Calculated properties

At the HSE06+D3 level, AlGaTe2 in Cm, no. 8 (-1.5% biaxial strain in the (001) plane) shows a longest distance from Ga to its first shell of neighbours of 2.681 Å and a strain normal to the (001) plane of 0.764 %.